DD-RSH-CAM predicts that a Sn-for-Bi substitution (Sn_Bi) in TaBiBa2O6 (space group C2/m) (remark: The perfect crystal gains by a distortion that a defect or a carrier set off in another calculation, so it is probably unstable at 0 K, and these numbers are for the undistorted form) has a (-/+) defect level above the top of the valence band of 3.00 eV and a (-/+) defect level below the bottom of the conduction band of 1.23 eV.